- HfTiTe4 in C2/m: HSE06+D3(BJ) calculated band gap 0.00 eV
- orthorhombic SrCaCoF₇ in #62: HSE calculated band gap 4.34 eV